When La4Sc2O9 (P3m1, #156) is calculated with DFT-r2SCAN, the volume of the conventional unit cell is 220.7 Å³ and the number of atoms in the cell is 15.
We ran LDA+U on HfSn2O6 (P-31m, #162) and found that its cell volume V (Z = 1) is 107.0 Å³.
When BeSi2O5 (Pmmn, #59) is calculated with DFT-HSE06, the cell volume V is 127.8 Å³, the number of atoms in the cell is 16 and the volume per atom is 7.990 Å³.
We ran DFT-r2SCAN on CaGeN2 (R-3m, #166) and found that its unit cell volume (hexagonal axes) is 134.6 Å³ and its number of atoms in the cell is 12.
We ran DFT-r2SCAN on Sc2Mo (P4/nmm, #129) and found that its unit cell volume (Z = 2) is 128.2 Å³.
We ran DFT-r2SCAN on BaSbS3 (P21/c, #14) and found that its volume of the unit cell (20 atoms) is 614.0 Å³.
We ran vdW-DF-cx on SnWO5 (I4mm, #107) and found that its volume of the conventional unit cell (14 atoms) is 265.8 Å³ and its volume per atom is 18.98 Å³.
We ran DFT-r2SCAN on MgInF5 (C2/c) and found that its cell volume V is 366.0 Å³ and its number of atoms in the cell is 28.
When PdZnAl4 (I422, #97) is calculated with PET-OMat-S (machine-learned potential), the volume of the conventional unit cell is 195.1 Å³, the number of atoms in the cell is 12 and the volume per atom is 16.26 Å³.
We ran HSE06+D3 on N2O3 (P212121, #19) and found that its conventional cell volume (20 atoms) is 302.6 Å³.
When InP (P4/mmm, #123) is calculated with PET-MAD-S 1.6 (machine-learned potential), the cell volume V (2 atoms) is 43.41 Å³.
When Hf2NbSnS8 (P2/m, #10) is calculated with r2SCAN+D3(BJ), the unit cell volume is 261.7 Å³ and the number of atoms in the cell is 12.
When LuScH2ClI3 (P3m1, #156) is calculated with rVV10, the volume of the unit cell is 370.7 Å³ and the number of atoms in the cell is 16.
We ran SevenNet-l3i5 (machine-learned potential) on NpAsTe (P4/nmm, #129) and found that its volume of the conventional unit cell (Z = 2) is 150.6 Å³.
When CdSiO3 (P21/c, #14) is calculated with AM05, the volume of the conventional unit cell is 769.2 Å³, the number of formula units Z is 12 and the volume per atom is 12.82 Å³.
We ran DFT (LDA) on Ir2NiCuAl4 (Cmmm, #65) and found that its conventional cell volume (Z = 2) is 200.7 Å³.
When YMnCuSi2 (I-4m2, #119) is calculated with DFT-r2SCAN, the volume of the unit cell (Z = 2) is 162.6 Å³.
When MgV2O6 (C2/m, #12) is calculated with SCAN (remark: doubtful: this method may have relaxed the cell to another structure than the given one), the volume of the conventional unit cell (Z = 2) is 230.5 Å³.
We ran SCAN+rVV10 on FeGa2S4 (P-42m, #111) (remark: not the ground state) and found that its volume of the conventional unit cell (Z = 1) is 143.8 Å³.
When BSO4F (Cc, #9) is calculated with DFT-PBE, the unit cell volume is 345.2 Å³, the number of formula units Z is 4 and the volume per atom is 12.33 Å³.
We ran DFT-PBEsol on Pd5PtGe3 (Amm2) and found that its unit-cell volume (18 atoms) is 266.9 Å³.
We ran SevenNet-0 (machine-learned potential) on rock-salt NaI and found that its unit cell volume is 276.3 Å³, its number of formula units Z is 4 and its volume per atom is 34.54 Å³.
We ran DFT-PBEsol on Sc2GaN3 (Immm, #71) and found that its cell volume is 127.6 Å³ and its number of atoms in the cell is 12.
When Mo4Mn5CrFe2 (C2/m, #12) is calculated with PET-OMat-S (machine-learned potential), the unit cell volume (Z = 2) is 297.0 Å³.
We ran r2SCAN+rVV10 on chalcopyrite AgAlSe2 (I-42d) and found that its volume of the conventional unit cell is 388.3 Å³ and its number of formula units Z is 4.
We ran r2SCAN+rVV10 on Rb2PbTh2Te6 (C2/m, #12) and found that its volume of the conventional unit cell (22 atoms) is 932.1 Å³.
When AgGaSe2 (R-3m, #166) is calculated with DFT-PBEsol, the cell volume V (hexagonal axes, 12 atoms) is 281.2 Å³.
We ran rigid-ion Morse (force field) on ZrSnSi2O8 (Immm, #71) and found that its volume of the conventional unit cell (24 atoms) is 247.5 Å³.
When Pd2HgGe (Cmcm) is calculated with DFT-r2SCAN, the conventional cell volume is 269.3 Å³ and the number of atoms in the cell is 16.
We ran PET-OMat-S (machine-learned potential) on Ti2CoAl3 (P4/mmm, #123) and found that its volume of the unit cell is 88.11 Å³ and its number of formula units Z is 1.
We ran DFT-r2SCAN on Mn4Ni2In (P4/mmm, #123) and found that its cell volume V (Z = 1) is 107.9 Å³.
We ran DFT-PBEsol on Li2CoSe2 (P-4m2, #115) (remark: not the ground state) and found that its cell volume V is 94.57 Å³, its number of atoms in the cell is 5 and its volume per atom is 18.91 Å³.